Calculated properties

KRhZnH6 [P312] / DFT-r2SCAN / electron effective mass m*: 0.84 m0
beta-Sr2SiO4 [P2_1/c], substitutional N on the O site, 4e site, x = 0.29, y = 0.0, z = 0.57, in the growth limit that most favours the defect / r²SCAN with HSE06 band edges / formation energy E_f of the defect with charge +3 for a Fermi level at the top of the valence band: -1.77 eV / formation energy E_f of the defect with charge +2 for a Fermi level at the top of the valence band: -1.31 eV / formation energy E_f of the defect with charge 0 for a Fermi level at the top of the valence band: 1.73 eV / formation energy E_f of the defect with charge -1 for a Fermi level at the top of the valence band: 4.71 eV
tetragonal Hf3ON3 [P4/mmm] / DFT-r2SCAN / mass density: 11.46 g cm⁻³ / crystal binding energy relative to isolated atoms: 7.24 eV/atom / density of states at the Fermi level: 0.161 per eV per atom
tetragonal Rb2K5O2Br3 [I4/mmm] / r²SCAN+rVV10 / unsigned quadrupole coupling constant (QCC) of O: 0.205 MHz / O NQR frequency ν_NQR (highest line): 0.062 MHz
HgCdO2(100) (C2/m)/RbN3(100) (I4/mcm) heterojunction / r²SCAN+rVV10 with HSE06 band edges / VBO (film relative to the substrate): 0.14 eV / CBO (film relative to the substrate): -3.57 eV
LiP5 [Pna21] / DFT-HSE06 / computed band gap: 1.98 eV
B2 CoGa [Pm-3m] / DFT-r2SCAN / site magnetic moment (max.): 0.72 μ_B / spontaneous magnetization: 0.00 T / absolute spin polarisation at the Fermi level: 0.00 % / ferromagnetic stabilization energy relative to the lowest competing magnetic order: -38.6 meV per magnetic atom
triclinic hilgardite (Ca2B5O9Cl·H2O) [P1] / r²SCAN shifted to the HSE06 gap / photon energy at which the direct absorption coefficient reaches 1 μm⁻¹: 7.66 eV / computed E_onset − E_g: 0.74 eV / photon energy at which the direct absorption coefficient reaches 10 μm⁻¹: 8.31 eV / direct absorption coefficient at 589 nm: 0.00 per μm / limiting efficiency of a 0.5-micrometre-thick solar cell based on the direct absorption spectrum: 0.0 %
ScNiB4 [Pbam], (100) surface, ending in B over ScNiB2 / DFT-r2SCAN / outward displacement of the outermost B atoms relative to the slab centre: -0.28 Å
orthorhombic LiMnFeO4 [Imma] / r²SCAN+U / mass density: 4.26 g cm⁻³ / energy relative to competing phases: 19 meV/atom
cubic CsRbBrCl [F-43m] / r²SCAN+rVV10 / energy separation between the two highest valence bands: 0.00 eV
BaMg2Al2 [I4/mmm] / DFT-r2SCAN / volume-normalised absorption cross-section of a small spherical particle in water over 400–700 nm: 18 μm²/μm³ / volume-normalised absorption cross-section of a small spherical particle in water over 700–1350 nm: 6.7 μm²/μm³
tetragonal Al2SbAs [P-4m2] / DFT-HSE06 / high-frequency relative permittivity: 9.21 / index of refraction (n): 3.03 / birefringence magnitude: 0.031 / sub-gap reflectivity R: 0.254 / α_el: 18.1 Å³ per formula unit
orthorhombic CaFeGaO4 [Cmcm] / r²SCAN+U / volume per atom: 13.0 Å3/atom
orthorhombic Eu2NiPdGa4 [Amm2], Mössbauer hyperfine parameters of 151Eu / DFT-r2SCAN / mean isomer shift δ with respect to EuF3: -7.9 mm/s
trigonal LiAc3Fe2O9 [P-3m1] / r²SCAN+U / volume per atom: 12.1 Å3/atom
amorphous 54HfO2-22.6La2O3-18.2Al2O3-5.1Ta2O5 (mol%) / r²SCAN+rVV10 (remark: a learned potential made the glass; this method failed its lab check; its conductivities tend to be low) / Allen-Feldman thermal conductivity at 100 K: 0.377 W m-1 K-1 / Allen-Feldman thermal conductivity at 150 K: 0.513 W m-1 K-1 / Allen-Feldman thermal conductivity at 200 K: 0.615 W m-1 K-1 / Allen-Feldman thermal conductivity at 250 K: 0.690 W m-1 K-1 / Allen-Feldman thermal conductivity at 400 K: 0.812 W m-1 K-1 / Allen-Feldman thermal conductivity at 500 K: 0.850 W m-1 K-1
C2/m CuAl(10-1) on P63mc AlN(10-10) / r²SCAN+rVV10 with HSE06 band edges (remark: this method failed a lab check: a barrier's change between two metals on one substrate) / n-type barrier height: 2.80 eV / p-type barrier height: 2.85 eV
alpha-Na2S2 [P-62m] / DFT-r2SCAN / number of electrons in occupied 3p states per S atom: 4.8 / centroid of the occupied S 3p PDOS (E_VBM = 0): -2.67 eV
tetragonal Th2Cu4GaSi3 [P-4m2] / DFT-r2SCAN / Th 6d partial density of states at the Fermi level per eV per Th atom: 0.35 / Th 5f partial density of states at the Fermi level per eV per Th atom: 0.18 / Cu 3d partial density of states at the Fermi level per eV per Cu atom: 0.092 / Ga 4s partial density of states at the Fermi level per eV per Ga atom: 0.074 / Ga 4p partial density of states at the Fermi level per eV per Ga atom: 0.20 / Si 3p partial density of states at the Fermi level per eV per Si atom: 0.21
orthorhombic NbCuZnGa [Pmmm] / DFT-r2SCAN / C44: 84.8 GPa / C55: 97.3 GPa / C66: 114 GPa
monoclinic La2Bi4O9 [C2], electron carriers / r²SCAN+SOC / Seebeck coefficient S at T = 900 K and doping concentration 1e+18 cm⁻³: -728 μV K⁻¹ / Seebeck coefficient S at T = 900 K and doping concentration 1e+19 cm⁻³: -530 μV K⁻¹ / Seebeck coefficient S at T = 900 K and doping concentration 1e+20 cm⁻³: -332 μV K⁻¹ / Seebeck coefficient S at T = 900 K and doping concentration 1e+21 cm⁻³: -135 μV K⁻¹
triclinic (H3O)2MgZr2(SO4)6·2H2O [P1] / r²SCAN+rVV10 / nearest-neighbour bond length d(H–O): 0.96 Å / nearest-neighbour bond length d(S–O): 1.43 Å / nearest-neighbour bond length d(Mg–O): 1.97 Å / nearest-neighbour bond length d(Zr–O): 1.99 Å
Ta2CrMn [Fm-3m] / DFT-r2SCAN / density of states at the Fermi level: 0.58 per eV per atom